{"compound": "orthorhombic As4 Ga5 Sb1", "space_group": "No. 44", "method": "r²SCAN", "cell volume V [Å³]": 477.8, "number of atoms in the cell": 20}
{"compound": "tetragonal Cd1 Hg1 Se2", "space_group": "No. 122", "method": "LDA", "cell volume [Å³]": 438.9, "number of atoms in the cell": 16}
{"compound": "rhombohedral Al4 N5 Y1", "space_group": "No. 166", "method": "PET-MAD-S 1.6+D3(BJ) (machine-learned potential)", "conventional cell volume (hexagonal axes, Z = 3) [Å³]": 281.0, "volume per atom [Å³]": 9.366}
{"compound": "monoclinic Cl1 I5 Zn2", "space_group": "No. 5", "method": "HSEsol", "cell volume [Å³]": 626.4, "number of atoms in the cell": 16, "volume per atom [Å³]": 39.15}
{"compound": "monoclinic Al2 As5 B2 In4 Sb3", "space_group": "No. 5", "method": "GGA-PBEsol", "unit cell volume (Z = 2) [Å³]": 812.8}
{"compound": "BaLaAlO4", "space_group": "P212121", "method": "r²SCAN", "unit cell volume [Å³]": 418.6, "number of atoms in the cell": 28, "volume per atom [Å³]": 14.95}
{"compound": "Y3Ni2Ge3", "space_group": "Cmcm", "method": "r²SCAN", "unit cell volume (32 atoms) [Å³]": 607.0, "volume per atom [Å³]": 18.97}
{"compound": "tetragonal Co1 Ni1 Sb2 Zr2", "space_group": "No. 122", "method": "r²SCAN", "cell volume V [Å³]": 451.7, "number of formula units Z": 4}
{"compound": "orthorhombic K2 Pt1 S2", "space_group": "No. 36", "method": "LDA", "volume of the unit cell [Å³]": 460.9, "number of atoms in the cell": 20}
{"compound": "BaAl2HfO6", "space_group": "P4/mmm", "method": "r²SCAN", "unit cell volume [Å³]": 103.8, "number of atoms in the cell": 10}
{"compound": "monoclinic Cd2 Li2 Na2 S1 Se3", "space_group": "No. 5", "method": "PET-MAD-S 1.6 (machine-learned potential)", "unit cell volume [Å³]": 471.7, "number of atoms in the cell": 20}
{"compound": "trigonal At2 Cd1", "space_group": "No. 164", "method": "r2SCAN+D3(BJ)", "volume of the conventional unit cell [Å³]": 116.7, "number of atoms in the cell": 3}
{"compound": "tetragonal Ni1 Sb2 Y2", "space_group": "No. 115", "method": "r2SCAN+rVV10", "cell volume V [Å³]": 122.2, "number of atoms in the cell": 5}
{"compound": "monoclinic S4 Sn1 Tl2 Zr1", "space_group": "No. 15", "method": "r2SCAN+rVV10", "conventional cell volume [Å³]": 795.8, "number of formula units Z": 4}
{"compound": "tetragonal Cu1 Mo1 Ti2", "space_group": "No. 123", "method": "PET-OMat-S (machine-learned potential)", "conventional cell volume (4 atoms) [Å³]": 61.08}
{"compound": "Ti2As", "space_group": "P-62m", "method": "HSE", "unit-cell volume (9 atoms) [Å³]": 141.5}